First-principles data

Calculations on In3PAsSb (Imm2) with rev-vdW-DF2 yield a cell volume of 368.8 Å³ and a number of atoms in the cell of 12.

Calculations on tetragonal PtPdSi (I-4m2, tetragonal) with PBEsol yield a unit cell volume (6 atoms) of 90.96 Å³.

With SevenNet-0 (machine-learned potential), we obtain for tetragonal Sc2RuPd (P4/mmm, tetragonal) a unit-cell volume of 69.33 Å³ and a number of atoms in the cell of 4.

Calculations on trigonal RbKZrF6 (P312, trigonal) with r²SCAN yield a unit cell volume (Z = 1) of 188.0 Å³ and a volume per atom of 20.88 Å³.

With r²SCAN, we obtain for SiS2 (Pna21) a cell volume V (12 atoms) of 265.9 Å³.

With r²SCAN, we obtain for tetragonal MgPd5P (P4/mmm, tetragonal) a cell volume V (Z = 1) of 105.5 Å³.

With SevenNet-l3i5 (machine-learned potential), we obtain for orthorhombic CoAl2SeO8 (Cmmm, orthorhombic) a cell volume of 227.5 Å³ and a number of atoms in the cell of 24.

Calculations on ErTiGe (P4/nmm) with r²SCAN yield a unit cell volume of 126.8 Å³, a number of formula units Z of 2 and a volume per atom of 21.13 Å³.

Calculations on orthorhombic CaLaIrRuSn2 (Pmm2, orthorhombic) with optB88-vdW yield a cell volume of 146.1 Å³, a number of formula units Z of 1 and a volume per atom of 24.35 Å³.

With SevenNet-l3i5+D3(BJ) (machine-learned potential), we obtain for orthorhombic LaAlO3 (Imma, orthorhombic) a conventional cell volume of 218.1 Å³, a number of atoms in the cell of 20 and a volume per atom of 10.91 Å³.

Calculations on TiGaSi (Cmcm) with HSE12 yield a volume of the conventional unit cell of 177.0 Å³, a number of formula units Z of 4 and a volume per atom of 14.75 Å³.

Calculations on monoclinic Ba2ZnO3 (C2/c, monoclinic) with r²SCAN+rVV10 yield a volume of the conventional unit cell of 825.1 Å³ and a number of atoms in the cell of 48.

Calculations on trigonal SrGa2Si2 (P-3m1, trigonal) with MS-B86bl yield a unit cell volume (5 atoms) of 114.4 Å³.

Calculations on hexagonal Hf3Zr3IrBi2 (P-62m, hexagonal) with r²SCAN yield a volume of the unit cell of 200.5 Å³ and a number of atoms in the cell of 9.

With r²SCAN, we obtain for Tm15H4O15F11 (P3m1) a cell volume (Z = 1) of 549.5 Å³.

Calculations on tetragonal SnMn4Se2Te3 (I-4m2, tetragonal) with MACE-MPA-0 (machine-learned potential) yield a unit-cell volume (Z = 2) of 636.7 Å³.

Calculations on SrPd2AsH (Cmcm) with r²SCAN yield a volume of the conventional unit cell (20 atoms) of 333.2 Å³ and a volume per atom of 16.66 Å³.

Calculations on hexagonal Zr2TiN (P63/mmc, hexagonal) with PET-OMAD-S (machine-learned potential) yield a volume of the conventional unit cell of 130.8 Å³ and a number of atoms in the cell of 8.

Calculations on monoclinic Li2CoGeO4 (P2/m, monoclinic) with PBEsol yield a volume of the conventional unit cell (Z = 1) of 70.46 Å³.

Calculations on SrCaO2 (P-6m2) with LDA yield a volume of the unit cell of 58.15 Å³ and a number of formula units Z of 1.

With HSE06, we obtain for orthorhombic CoSnPb (Ima2, orthorhombic) a cell volume V of 227.8 Å³ and a number of formula units Z of 4.

With MACE-MPA-0 (machine-learned potential), we obtain for tetragonal Rh3Cu (P4/mmm, tetragonal) a unit-cell volume (Z = 1) of 54.65 Å³.

With r²SCAN, we obtain for HfZrCu (I4mm) a cell volume (Z = 2) of 113.6 Å³.

With r²SCAN+rVV10, we obtain for orthorhombic Mn2N (Pnnm, orthorhombic) a unit cell volume of 59.31 Å³ and a number of formula units Z of 2.